Simulation summary

Crystal; Space group; Case; Theory; Remark; Result
Zr(PO4)F; C2/c, no. 15; sulfur atom occupying a fluorine lattice site (SF), at the allowed chemical potentials that minimize its formation energy; r²SCAN with HSE06 band edges; further charges may be stable; "defect formation energy ΔH_D,q (q = +3, E_F = E_V) -2.67 eV; defect formation energy ΔH_D,q (q = +2, E_F = E_V) -1.24 eV; defect formation energy ΔH_D,q (q = 0, E_F = E_V) 2.21 eV; defect formation energy ΔH_D,q (q = -1, E_F = E_V) 5.00 eV"
chalcopyrite silver gallium selenide; -; silicon atom occupying a gallium lattice site (SiGa), at the allowed chemical potentials that minimize its formation energy; r²SCAN+rVV10 with HSE06 band edges; -; "defect formation energy ΔH_D,q (q = +1, E_F = E_V) -0.28 eV; defect formation energy ΔH_D,q (q = 0, E_F = E_V) 1.15 eV; defect formation energy ΔH_D,q (q = -1, E_F = E_V) 3.13 eV"
P4ON6; Pnnm, no. 58; nitrogen-on-oxygen antisite (NO), in equilibrium with the competing phases the host would decompose into; r²SCAN with HSE06 band edges; -; "defect formation energy ΔH_D,q (q = 0, E_F = E_V) 1.88 eV; defect formation energy ΔH_D,q (q = -1, E_F = E_V) 3.42 eV"
orthorhombic zinc germanium nitride; -; aluminum atom occupying a zinc lattice site (AlZn), in equilibrium with the competing phases the host would decompose into; r²SCAN with HSE06 band edges; further charges may be stable; "defect formation energy ΔH_D,q (q = +1, E_F = E_V) -1.73 eV; defect formation energy ΔH_D,q (q = 0, E_F = E_V) 1.50 eV"